Simulation summary

Hf₇C₂N₅ (space group I4/mmm, no. 139) was studied in r2SCAN+SOC, where its density of electronic states g(E) within roughly 0.4 eV on either side of the Fermi level equals 0.236 states/eV per atom. the LaInO₃–SrZrO₃ heterointerface, strained to BaSn₀.₅Ti₀.₅O₃ (001) was studied in a dielectric-dependent hybrid+SOC (remark: this method failed a lab check: barrier for electrons), where its ΔEc (second layer relative to the first layer) equals 0.344 eV. Within r2SCAN+U+rVV10 shifted to the HSE06 gap, RbLiCoBr₄ (space group P2₁/m, no. 11) is found to have a direct absorption onset at α = 1 μm⁻¹ of 4.20 eV, a calculated excess of the optical onset over the energy gap of 0.34 eV, a direct absorption onset at α = 10 μm⁻¹ of 4.89 eV, an α at 589 nm (direct transitions only) of 0.00 per μm and a maximum theoretical PV efficiency for a 0.5-micrometer-thick absorber (direct absorption only) of 0.0 %. Within DFT (r2SCAN), SrCaNi₄Ge₂ (space group P-6m2, no. 187) is found to have a mean atomic volume of 18.2 Å³ per atom. Within DFT (r2SCAN), Ag2CuPS4 (space group I-4) (remark: signs depend on the cell's orientation) is found to have a NLO coefficient d31 of 24.3 pm/V and a NLO coefficient d14 of 17.9 pm/V. Rb₂OsF₈ (space group Imm2, no. 44) was studied in DFT (r2SCAN), where its dNN(Os–F) equals 1.92 Å and its dNN(Rb–F) equals 2.71 Å. SrZr(PO₄)₂ (space group P-1, no. 2) was studied in DFT (r2SCAN), where its magnetic moment per atom equals 0.00 μB/atom. In₃P₂As (space group C2, no. 5) was studied in PET-OMAD-S (machine-learned potential), where its E_f equals -0.20 eV/atom.